Formula  Space group  Theory  Result
wurtzite GaP  P63mc  PET-OMAD-S (machine-learned potential)  volume of the unit cell (Z = 2) 80.43 Å³
B2 AlPt  Pm-3m  GGA-PBE  unit cell volume 29.49 Å³; number of atoms in the cell 2; volume per atom 14.75 Å³
C15 Rh2Ho  -  LAK  unit-cell volume (24 atoms) 436.6 Å³
tetragonal Zn4AuZr5  P4/mmm  r²SCAN  volume of the conventional unit cell 186.5 Å³; number of atoms in the cell 10; volume per atom 18.65 Å³
tetragonal Ti3CN2  P4/nmm  r²SCAN  cell volume (12 atoms) 116.3 Å³; volume per atom 9.689 Å³
trigonal In4N2PAs  P3m1  MS-PBEl  unit cell volume (8 atoms) 170.6 Å³
RuPd  P4/mmm  GGA-PBEsol  unit cell volume 27.86 Å³; number of formula units Z 1
orthorhombic Ga2NbSc  Pmmm  LDA  conventional cell volume 65.54 Å³; number of atoms in the cell 4
ZrCo6Ge3Si3  P-6m2  r²SCAN  cell volume V (Z = 1) 160.9 Å³
tetragonal AlNaMg2Te4  I-42m  GGA-PBEsol  cell volume (16 atoms) 536.1 Å³; volume per atom 33.51 Å³
Sr8Ta15AsO48  P1  r2SCANh  volume of the unit cell 933.1 Å³; number of atoms in the cell 72
rhombohedral Pb2SSe  R-3m  PET-MAD-S 1.6 (machine-learned potential)  unit-cell volume (hexagonal axes) 337.6 Å³; number of formula units Z 3; volume per atom 28.13 Å³
La3S4  I-43d  r2SCAN+D4  conventional cell volume (28 atoms) 664.4 Å³
LiTaIrIn  F-43m  GGA-PBEsol  unit cell volume 248.5 Å³; number of formula units Z 4
tetragonal Ga2CoIr2FeHf2  P-4m2  LDA  conventional cell volume 112.5 Å³; number of atoms in the cell 8
hexagonal Zn3Ba2Si  P-6m2  r²SCAN  unit cell volume (Z = 1) 166.3 Å³
trigonal InCuCs2Cl6  P-3m1  GGA-PBEsol  unit cell volume (10 atoms) 274.8 Å³
tetragonal TlNi2S2  I4/mmm  PET-MAD-S 1.6 (machine-learned potential)  unit cell volume 182.3 Å³; number of atoms in the cell 10
NbMo4  C2/m  r²SCAN  volume of the conventional unit cell (Z = 2) 160.5 Å³
hexagonal Nd3SrTe4  P63mc  r²SCAN  unit cell volume (16 atoms) 534.6 Å³
Mg2AuGa2  C2/m  r²SCAN  cell volume V (20 atoms) 371.6 Å³; volume per atom 18.58 Å³
perovskite SnBaO3  -  r²SCAN  unit cell volume 70.60 Å³; number of atoms in the cell 5
monoclinic Mn9Cu6O20  Cm  r2SCAN+U+rVV10  volume of the unit cell 1459 Å³; number of atoms in the cell 140
monoclinic BiRb2SbO4  C2  MACE-MPA-0 (machine-learned potential)  cell volume V 361.3 Å³; number of atoms in the cell 16
hexagonal Sc3ON2  P63/mmc  r²SCAN  unit cell volume 136.4 Å³; number of formula units Z 2
tetragonal PdPt5Mo4  P4/mmm  PET-MAD-S 1.6 (machine-learned potential)  unit cell volume (10 atoms) 151.0 Å³; volume per atom 15.10 Å³
hexagonal Mo2TaN3  P-6m2  PBE+SOC  cell volume V (Z = 2) 124.2 Å³
LaMg2CuAu4  R-3m  r²SCAN  unit cell volume (hexagonal axes, 24 atoms) 475.0 Å³
SnH4  C2/c  rev-vdW-DF2  unit cell volume (20 atoms) 318.6 Å³; volume per atom 15.93 Å³
SrYScTe4  Pnma  r²SCAN  unit-cell volume (28 atoms) 921.2 Å³
monoclinic Li2C2N2SeS  Pm  PET-MAD-S 1.6 (machine-learned potential)  unit-cell volume (8 atoms) 175.2 Å³
cubic HgO2  Pa-3  r²SCAN  cell volume V (Z = 4) 165.3 Å³